Simulation summary

CuLaSrTe₂Se (space group Cmcm) / r2SCAN+rVV10 / isochoric heat capacity (50 K): 76.2 J/(mol K) / isochoric heat capacity (100 K): 121.8 J/(mol K) / isochoric heat capacity (200 K): 141.6 J/(mol K) / isochoric heat capacity (298 K): 145.8 J/(mol K) / isochoric heat capacity (600 K): 148.8 J/(mol K) / isochoric heat capacity (1000 K): 149.4 J/(mol K)
LaOS (space group Cmce) / r²SCAN / isochoric heat capacity (50 K): 15.0 J/(mol K) / isochoric heat capacity (100 K): 36.3 J/(mol K) / isochoric heat capacity (200 K): 57.6 J/(mol K) / isochoric heat capacity (298 K): 65.7 J/(mol K) / isochoric heat capacity (600 K): 72.3 J/(mol K) / isochoric heat capacity (1000 K): 73.8 J/(mol K)
SnSc₂Te₄ (space group C2/m) / r2SCAN+rVV10 / isochoric heat capacity (50 K): 85.4 J/(mol K) / isochoric heat capacity (100 K): 136.5 J/(mol K) / isochoric heat capacity (200 K): 163.1 J/(mol K) / isochoric heat capacity (298 K): 169.4 J/(mol K) / isochoric heat capacity (600 K): 172.9 J/(mol K) / isochoric heat capacity (1000 K): 174.3 J/(mol K)
OsPr₂LiO₆ (space group P2₁/c) / r²SCAN / isochoric heat capacity (50 K): 34 J/(mol K) / isochoric heat capacity (100 K): 84 J/(mol K) / isochoric heat capacity (200 K): 159 J/(mol K) / isochoric heat capacity (298 K): 197 J/(mol K) / isochoric heat capacity (600 K): 234 J/(mol K) / isochoric heat capacity (1000 K): 244 J/(mol K)
Sc₅AgTe₈ (space group F-43m) / r2SCAN+rVV10 / isochoric heat capacity (50 K): 154 J/(mol K) / isochoric heat capacity (100 K): 258 J/(mol K) / isochoric heat capacity (200 K): 321 J/(mol K) / isochoric heat capacity (298 K): 336 J/(mol K) / isochoric heat capacity (600 K): 346 J/(mol K) / isochoric heat capacity (1000 K): 349 J/(mol K)
CaNi₃P₄O₁₄ (space group P2₁/c) / r2SCAN+U / isochoric heat capacity (50 K): 42 J/(mol K) / isochoric heat capacity (100 K): 139 J/(mol K) / isochoric heat capacity (200 K): 277 J/(mol K) / isochoric heat capacity (298 K): 359 J/(mol K) / isochoric heat capacity (600 K): 473 J/(mol K) / isochoric heat capacity (1000 K): 517 J/(mol K)
Rb₂P₃ (space group Fmmm) / r2SCAN+rVV10 / isochoric heat capacity (50 K): 53.5 J/(mol K) / isochoric heat capacity (100 K): 82.0 J/(mol K) / isochoric heat capacity (200 K): 104.5 J/(mol K) / isochoric heat capacity (298 K): 114.0 J/(mol K) / isochoric heat capacity (600 K): 121.5 J/(mol K) / isochoric heat capacity (1000 K): 123.5 J/(mol K)
Ba₃BP₃O₁₂ (space group Ibca) / r²SCAN / isochoric heat capacity (50 K): 82 J/(mol K) / isochoric heat capacity (100 K): 158 J/(mol K) / isochoric heat capacity (200 K): 249 J/(mol K) / isochoric heat capacity (298 K): 310 J/(mol K) / isochoric heat capacity (600 K): 407 J/(mol K) / isochoric heat capacity (1000 K): 446 J/(mol K)
Al₂SbP (space group P-4m2) / r2SCAN+rVV10 / isochoric heat capacity (50 K): 20.4 J/(mol K) / isochoric heat capacity (100 K): 44.0 J/(mol K) / isochoric heat capacity (200 K): 74.8 J/(mol K) / isochoric heat capacity (298 K): 86.8 J/(mol K) / isochoric heat capacity (600 K): 96.4 J/(mol K) / isochoric heat capacity (1000 K): 98.4 J/(mol K)
BiPdSbO6 (space group P-31c) / r²SCAN / isochoric heat capacity (50 K): 31.5 J/(mol K) / isochoric heat capacity (100 K): 72.0 J/(mol K) / isochoric heat capacity (200 K): 133.2 J/(mol K) / isochoric heat capacity (298 K): 170.1 J/(mol K) / isochoric heat capacity (600 K): 207.9 J/(mol K) / isochoric heat capacity (1000 K): 217.8 J/(mol K)
tremolite (Ca₂Mg₅Si₈O₂₄H₂) / r²SCAN / isochoric heat capacity (50 K): 49 J/(mol K) / isochoric heat capacity (100 K): 197 J/(mol K) / isochoric heat capacity (200 K): 476 J/(mol K) / isochoric heat capacity (298 K): 648 J/(mol K) / isochoric heat capacity (600 K): 873 J/(mol K) / isochoric heat capacity (1000 K): 955 J/(mol K) [lab value: heat capacity 655.9 J/(mol K) (tremolite, 298 K, from fitted Cp equation)]
SnTi₃ (space group Cmcm) / r²SCAN / isochoric heat capacity (50 K): 21.2 J/(mol K) / isochoric heat capacity (100 K): 58.8 J/(mol K) / isochoric heat capacity (200 K): 86.0 J/(mol K) / isochoric heat capacity (298 K): 93.2 J/(mol K) / isochoric heat capacity (600 K): 98.0 J/(mol K) / isochoric heat capacity (1000 K): 99.2 J/(mol K)
LaMg2MnN4 (space group Pmn21) / r²SCAN / isochoric heat capacity (50 K): 21.6 J/(mol K) / isochoric heat capacity (100 K): 56.0 J/(mol K) / isochoric heat capacity (200 K): 116.0 J/(mol K) / isochoric heat capacity (298 K): 149.6 J/(mol K) / isochoric heat capacity (600 K): 184.0 J/(mol K) / isochoric heat capacity (1000 K): 193.6 J/(mol K)
GaScO₃ (space group P6₃cm) / r²SCAN / isochoric heat capacity (50 K): 7.0 J/(mol K) / isochoric heat capacity (100 K): 30.0 J/(mol K) / isochoric heat capacity (200 K): 71.0 J/(mol K) / isochoric heat capacity (298 K): 93.0 J/(mol K) / isochoric heat capacity (600 K): 115.0 J/(mol K) / isochoric heat capacity (1000 K): 121.0 J/(mol K)
Ni5Si (space group Cmmm) / r²SCAN / isochoric heat capacity (50 K): 19.2 J/(mol K) / isochoric heat capacity (100 K): 69.6 J/(mol K) / isochoric heat capacity (200 K): 119.4 J/(mol K) / isochoric heat capacity (298 K): 135.0 J/(mol K) / isochoric heat capacity (600 K): 145.8 J/(mol K) / isochoric heat capacity (1000 K): 148.2 J/(mol K)
Al₄CdO₇ (space group C2/c) / r²SCAN / isochoric heat capacity (50 K): 25 J/(mol K) / isochoric heat capacity (100 K): 72 J/(mol K) / isochoric heat capacity (200 K): 149 J/(mol K) / isochoric heat capacity (298 K): 199 J/(mol K) / isochoric heat capacity (600 K): 265 J/(mol K) / isochoric heat capacity (1000 K): 286 J/(mol K)
Ce(HCO₂)₃ (space group R3m) / r2SCAN+U / isochoric heat capacity (50 K): 36 J/(mol K) / isochoric heat capacity (100 K): 99 J/(mol K) / isochoric heat capacity (200 K): 152 J/(mol K) / isochoric heat capacity (298 K): 177 J/(mol K) / isochoric heat capacity (600 K): 234 J/(mol K) / isochoric heat capacity (1000 K): 274 J/(mol K)
Pr2O2Te (space group I4/mmm) / r²SCAN / isochoric heat capacity (50 K): 36.5 J/(mol K) / isochoric heat capacity (100 K): 65.5 J/(mol K) / isochoric heat capacity (200 K): 96.0 J/(mol K) / isochoric heat capacity (298 K): 109.0 J/(mol K) / isochoric heat capacity (600 K): 120.5 J/(mol K) / isochoric heat capacity (1000 K): 123.0 J/(mol K)
SnSe₂ (space group R-3m) / r2SCAN+rVV10 / isochoric heat capacity (50 K): 27.3 J/(mol K) / isochoric heat capacity (100 K): 53.7 J/(mol K) / isochoric heat capacity (200 K): 68.4 J/(mol K) / isochoric heat capacity (298 K): 71.7 J/(mol K) / isochoric heat capacity (600 K): 74.1 J/(mol K) / isochoric heat capacity (1000 K): 74.4 J/(mol K) [lab value: SnSe2 (P-3m1): heat capacity 76.7 J/(mol K) (298.15 K)]
NiK₂P₂ (space group Cmcm) / r²SCAN / isochoric heat capacity (50 K): 41.5 J/(mol K) / isochoric heat capacity (100 K): 78.5 J/(mol K) / isochoric heat capacity (200 K): 106.0 J/(mol K) / isochoric heat capacity (298 K): 115.0 J/(mol K) / isochoric heat capacity (600 K): 122.0 J/(mol K) / isochoric heat capacity (1000 K): 124.0 J/(mol K)
WScO₄ (space group Cmmm) / r2SCAN+U / isochoric heat capacity (50 K): 13.2 J/(mol K) / isochoric heat capacity (100 K): 42.0 J/(mol K) / isochoric heat capacity (200 K): 87.6 J/(mol K) / isochoric heat capacity (298 K): 112.2 J/(mol K) / isochoric heat capacity (600 K): 138.0 J/(mol K) / isochoric heat capacity (1000 K): 145.2 J/(mol K)
CdInPS (space group R3m) / r2SCAN+rVV10 / isochoric heat capacity (50 K): 32.4 J/(mol K) / isochoric heat capacity (100 K): 56.8 J/(mol K) / isochoric heat capacity (200 K): 82.8 J/(mol K) / isochoric heat capacity (298 K): 91.2 J/(mol K) / isochoric heat capacity (600 K): 97.6 J/(mol K) / isochoric heat capacity (1000 K): 98.8 J/(mol K)
TiGeO4 (space group I-4m2) / r²SCAN / isochoric heat capacity (50 K): 7.8 J/(mol K) / isochoric heat capacity (100 K): 32.4 J/(mol K) / isochoric heat capacity (200 K): 78.6 J/(mol K) / isochoric heat capacity (298 K): 105.6 J/(mol K) / isochoric heat capacity (600 K): 135.6 J/(mol K) / isochoric heat capacity (1000 K): 144.0 J/(mol K)
Mo₂ZnO₄ (space group Fd-3m) / r2SCAN+U / isochoric heat capacity (50 K): 18.2 J/(mol K) / isochoric heat capacity (100 K): 51.8 J/(mol K) / isochoric heat capacity (200 K): 105.7 J/(mol K) / isochoric heat capacity (298 K): 134.4 J/(mol K) / isochoric heat capacity (600 K): 162.4 J/(mol K) / isochoric heat capacity (1000 K): 170.1 J/(mol K)
ScNb3(PO4)6 (space group R3) / r²SCAN / isochoric heat capacity (50 K): 82 J/(mol K) / isochoric heat capacity (100 K): 214 J/(mol K) / isochoric heat capacity (200 K): 418 J/(mol K) / isochoric heat capacity (298 K): 544 J/(mol K) / isochoric heat capacity (600 K): 728 J/(mol K) / isochoric heat capacity (1000 K): 799 J/(mol K)
LaSbF₈ (space group P2₁/m) / r²SCAN / isochoric heat capacity (50 K): 54 J/(mol K) / isochoric heat capacity (100 K): 111 J/(mol K) / isochoric heat capacity (200 K): 177 J/(mol K) / isochoric heat capacity (298 K): 207 J/(mol K) / isochoric heat capacity (600 K): 237 J/(mol K) / isochoric heat capacity (1000 K): 245 J/(mol K)
VAlCa₂O₅ (space group Cm) / r2SCAN+U / isochoric heat capacity (50 K): 17.1 J/(mol K) / isochoric heat capacity (100 K): 63.9 J/(mol K) / isochoric heat capacity (200 K): 133.2 J/(mol K) / isochoric heat capacity (298 K): 169.2 J/(mol K) / isochoric heat capacity (600 K): 207.0 J/(mol K) / isochoric heat capacity (1000 K): 217.8 J/(mol K)
Sn₄RbS₈ (space group C2/m) / r2SCAN+rVV10 / isochoric heat capacity (50 K): 88 J/(mol K) / isochoric heat capacity (100 K): 188 J/(mol K) / isochoric heat capacity (200 K): 276 J/(mol K) / isochoric heat capacity (298 K): 300 J/(mol K) / isochoric heat capacity (600 K): 318 J/(mol K) / isochoric heat capacity (1000 K): 322 J/(mol K)
Ta₂CrF₁₂ (space group P-1) / r2SCAN+U+rVV10 / isochoric heat capacity (50 K): 82 J/(mol K) / isochoric heat capacity (100 K): 168 J/(mol K) / isochoric heat capacity (200 K): 260 J/(mol K) / isochoric heat capacity (298 K): 304 J/(mol K) / isochoric heat capacity (600 K): 352 J/(mol K) / isochoric heat capacity (1000 K): 366 J/(mol K)
Zn4Ta2O9 (space group P-3c1) / r²SCAN / isochoric heat capacity (50 K): 54 J/(mol K) / isochoric heat capacity (100 K): 135 J/(mol K) / isochoric heat capacity (200 K): 240 J/(mol K) / isochoric heat capacity (298 K): 294 J/(mol K) / isochoric heat capacity (600 K): 350 J/(mol K) / isochoric heat capacity (1000 K): 364 J/(mol K)
Sr2TcO4 (space group I4/mmm) / r²SCAN / isochoric heat capacity (50 K): 28.0 J/(mol K) / isochoric heat capacity (100 K): 72.1 J/(mol K) / isochoric heat capacity (200 K): 121.1 J/(mol K) / isochoric heat capacity (298 K): 143.5 J/(mol K) / isochoric heat capacity (600 K): 165.2 J/(mol K) / isochoric heat capacity (1000 K): 170.8 J/(mol K)
CrInCl₆ (space group C2) / r2SCAN+U+rVV10 / isochoric heat capacity (50 K): 52.0 J/(mol K) / isochoric heat capacity (100 K): 112.0 J/(mol K) / isochoric heat capacity (200 K): 166.4 J/(mol K) / isochoric heat capacity (298 K): 183.2 J/(mol K) / isochoric heat capacity (600 K): 195.2 J/(mol K) / isochoric heat capacity (1000 K): 197.6 J/(mol K)